DFT results

ZnIr2Te4 [Fd-3m]
functional: DFT-r2SCAN
ion-clamped dielectric constant (r²SCAN): 14.84

bismoclite (bismuth oxychloride)
functional: DFT-r2SCAN
ion-clamped dielectric constant (r²SCAN): 5.08

LiLuS2 [R-3m]
functional: DFT-r2SCAN
ion-clamped dielectric constant (r²SCAN): 5.48

TlHClF [Ima2]
functional: DFT-r2SCAN
ion-clamped dielectric constant (r²SCAN): 3.21

ThHfTi2O8 [I-4]
functional: DFT-r2SCAN
ion-clamped dielectric constant (r²SCAN): 5.10

HfSiO4 (hafnium silicate) [I41/amd]
functional: DFT-r2SCAN
ion-clamped dielectric constant (r²SCAN): 3.70
measured: HfSiO4 (phase not stated): electronic permittivity = 3.8

cubic zinc indium sulfide [Fd-3m]
functional: DFT-r2SCAN
ion-clamped dielectric constant (r²SCAN): 6.52
measured: ZnIn2S4 (layered): electronic permittivity = 6 (in the basal plane, 300 K, infrared)

InVO4 (indium vanadate) [Cmcm]
functional: DFT-r2SCAN
ion-clamped dielectric constant (r²SCAN): 3.89